DFT results

According to PBEsol+DMFT, Fe6Ga2Al (C2/m, no. 12) has a γ of 235.62 mJ/(mol K²).

At the PBEsol+DMFT level, TiCoPt2Al2 (Pm, no. 6) shows a γ of 13.236 mJ/(mol K²).

According to r2SCAN, Mo6Ni6C (Fd-3m) has a distance to the convex hull of 0.0 meV per atom, a cohesive energy (E_coh) of 5.41 eV/atom, a total DOS at the Fermi energy of 0.97 per eV per atom, a bare linear specific-heat coefficient γb of 29.8 mJ/(mol K²) and a ρ of 9.84 g/cm^3.

According to r2SCAN, Pd5Cu5Ag2 (P-1, no. 2) has a distance to the convex hull of 62 meV per atom, a cohesive energy (E_coh) of 3.86 eV/atom, a total DOS at the Fermi energy of 0.31 per eV per atom, a bare linear specific-heat coefficient γb of 8.9 mJ/(mol K²) and a ρ of 10.56 g/cm^3.

According to r2SCAN, Y2MgRuC (P4/mmm, no. 123) has a distance to the convex hull of 0.0 meV per atom, a cohesive energy (E_coh) of 5.15 eV/atom, a total DOS at the Fermi energy of 0.31 per eV per atom, a bare linear specific-heat coefficient γb of 3.65 mJ/(mol K²) and a ρ of 5.27 g/cm^3.

At the r2SCAN level, HfZrN2O (I4mm) shows a lowest optical phonon frequency at Γ (imaginary shown as negative) of 174.4 cm⁻¹, a directionally averaged linear coefficient of thermal expansion (CTE) at room temperature of 0.728 ppm/°C, a heat-capacity-weighted average of the mode Grüneisen parameters at room temperature of 0.203, a heat capacity at constant pressure (300 K) of 92.95 J/(mol K) and a standard entropy at 298.15 K of 98.30 J/(mol K).

At the r2SCAN+rVV10 level, a-Ge17Si14Te12Se57 (at.%) (remark: a learned potential made the glass) shows a vibrational entropy S_vib at room temperature of 4.68 k_B per atom and a phonon zero-point energy of 31.9 meV per atom.

According to harmonic phonons (r2SCAN+U, with PBEsol+U's Born charges), LaCuO3 (R-3c, no. 167) has a ratio of upper to lower edge of the lowest phonon band gap (r2SCAN+U, 1 if no gap) of 1, a zero-point vibrational energy (ZPVE) calculated with r2SCAN+U of 56.1 meV per atom, a vibrational contribution to the entropy at T = 298 K from r2SCAN with a Hubbard U correction of 110.5 J/(mol K) and a r2SCAN+U harmonic constant-volume heat capacity at 298 K of 102.5 J/(mol K).

At the r2SCAN level, Ir4PtAl5 (P4/mmm, no. 123) shows a distance to the convex hull of 31 meV per atom, a cohesive energy (E_coh) of 6.23 eV/atom, a total DOS at the Fermi energy of 0.17 per eV per atom, a bare linear specific-heat coefficient γb of 4.0 mJ/(mol K²), a ρ of 13.37 g/cm^3 and a heat of formation with spin-orbit effects included of -0.991 eV/atom.

At the r2SCAN level, YZrGa4 (I-4m2, no. 119) shows a distance to the convex hull of 70 meV per atom, a cohesive energy (E_coh) of 4.17 eV/atom, a total DOS at the Fermi energy of 0.24 per eV per atom, a bare linear specific-heat coefficient γb of 3.42 mJ/(mol K²) and a ρ of 6.57 g/cm^3.

At the r2SCAN level, CaIrPdSi2 (I-4m2) shows a distance to the convex hull of 44 meV per atom, a cohesive energy (E_coh) of 5.40 eV/atom, a total DOS at the Fermi energy of 0.54 per eV per atom, a bare linear specific-heat coefficient γb of 6.30 mJ/(mol K²), a ρ of 7.74 g/cm^3 and a heat of formation with spin-orbit effects included of -0.867 eV/atom.

At the r2SCAN level, Zn5Ga (Cmmm) shows a distance to the convex hull of 52 meV per atom, a cohesive energy (E_coh) of 1.65 eV/atom, a total DOS at the Fermi energy of 0.30 per eV per atom, a bare linear specific-heat coefficient γb of 4.26 mJ/(mol K²) and a ρ of 7.40 g/cm^3.

According to PET-MAD, harmonic, at constant volume, on a structure that the potential relaxed and DFT didn't, K2Pb3ThF12 (P-6, no. 174) (element: F) has a MLIP harmonic CV(298 K) of 416 J/(mol K).

At the r2SCAN+U level, Cu3CrF8 (C2) shows a distance to the convex hull of 98 meV per atom, a total DOS at the Fermi energy of 0.20 per eV per atom, a bare linear specific-heat coefficient γb of 5.8 mJ/(mol K²) and a ρ of 4.23 g/cm^3.

According to r2SCAN, Ca5Cu2Ag (I4/mcm, no. 140) has a distance to the convex hull of 0.0 meV per atom, a cohesive energy (E_coh) of 2.78 eV/atom, a total DOS at the Fermi energy of 0.56 per eV per atom, a bare linear specific-heat coefficient γb of 10.56 mJ/(mol K²) and a ρ of 3.26 g/cm^3.

At the r2SCAN level, BaIrO2 (Cmcm) shows a distance to the convex hull of 112 meV per atom, a cohesive energy (E_coh) of 5.47 eV/atom, a total DOS at the Fermi energy of 0.23 per eV per atom, a bare linear specific-heat coefficient γb of 2.16 mJ/(mol K²), a ρ of 8.69 g/cm^3 and a heat of formation with spin-orbit effects included of -1.759 eV/atom.